{"compound": "orthorhombic V2O3F", "space_group": "No. 38", "method": "r2SCAN+U fit to orders, mean field", "mean-field Curie temperature by the fit to orders [K]": 320}
{"compound": "orthorhombic VOBr2", "space_group": "No. 44", "method": "r2SCAN+U+rVV10 fit to orders, mean field", "mean-field Curie temperature by the fit to orders [K]": 30}